Calculated properties

compound & symmetry & theory & conventional cell volume (2 atoms) [Å³] & volume per atom [Å³] \\
\hline
Sb & Im-3m & SCAN & 52.57 & 26.28 \\